Calculated properties

HfRhPdCu [#47] / r2SCAN meta-GGA / real relative permittivity (n² − k²) at 633 nm 27 / imaginary permittivity ε″ at 633 nm 33
MnCu5Ga2 [#123] / r2SCAN meta-GGA / number of electrons in occupied 3d states per Mn atom 5.6 / normalized first moment of the occupied Mn 3d projected density of states about EF -3.22 eV / number of electrons in occupied 3d states per Cu atom 9.7 / normalized first moment of the occupied Cu 3d projected density of states about EF -3.47 eV / number of electrons in occupied 4s states per Ga atom 1.3 / normalized first moment of the occupied Ga 4s projected density of states about EF -7.38 eV